| Formula | Space group | Theory | Remark | Total spin moment [μB/formula unit] |
|---|---|---|---|---|
| Al3 Ti2 Zn1 | Cmmm | r²SCAN | - | 0.00 |
| CuGeSiP3 | Cc | r2SCAN+rVV10 | - | 0.00 |
| F1 Fe1 Li1 Na1 O4 P1 | Pnma | r2SCAN+U | - | 0.00 |
| Ba1 Br1 F5 Pb2 | P4/nmm | r²SCAN | - | 0.00 |
| double perovskite NaLaFeWO6 | - | r2SCAN+U | - | 0.00 |
| Fe4 La8 O17 | C2 | PBE+U | another spin order may be lower | 2.00 |
| Ba16 Mn7 O32 Sn1 | C2/m | r2SCAN+U | the magnetic order is undecided | 3.00 |
| N1 Ta2 | P-31m | r2SCAN+rVV10 | - | 0.00 |
| Al3 Fe1 Ta2 | P6_3/mmc | r²SCAN | - | 0.00 |
| Br2 Fr2 I4 Po1 | I4/mmm | r²SCAN | - | 0.00 |
| Cd1 In4 P4 S1 | R3m | r²SCAN | - | 0.00 |
| YCo5 | P6/mmm | GGA-PBEsol | - | 7.09 |